[DFT (PBEsol)] Au2PdZn in I-4m2: lowest zone-center optical phonon frequency (negative if imaginary) = 101.3 cm^-1, phonon contribution to the basal-plane electrical resistivity at room temperature = 6.373 micro-ohm cm, phonon-limited resistivity along the c axis at room temperature = 3.017 micro-ohm cm, e-ph coupling constant = 0.194, electron mean free path at room temperature = 24.27 nm
[r2SCAN meta-GGA] RhZr3 in Cmcm: free-carrier plasma frequency = 3.10 eV, Fermi velocity vF (rms) = 2.79 ×10⁵ m/s, resistivity–mean free path product (ρλ) = 16.1 ×10⁻¹⁶ Ω m², minimum plasma energy ħω_p = 2.68 eV, largest principal plasma frequency = 3.59 eV, resistivity scaling figure of merit ρλ for the best axis = 13.6 ×10⁻¹⁶ Ω m²
[r2SCAN+rVV10] C10H12Cl4MnN2 in P-1: average volume per atom = 12.3 Å3/atom
[SG4] O6ScY3 in R-3: average volume per atom = 13.9 Å3/atom